DFT results

At the r2SCAN+U level, inverse spinel NiFe2O4 (Imma, No. 74) shows a mean linear CTE at room temperature (r2SCAN+U, full QHA) of 6.0 10⁻⁶/K and a degree of cancellation of the positive thermal expansivity contribution by negative-γ phonon modes at room temperature (Hubbard-corrected r2SCAN) of 3 %. In experiments on NiFe2O4 (inverse spinel, Fd-3m), the linear thermal expansion coefficient is 11 10⁻⁶/K.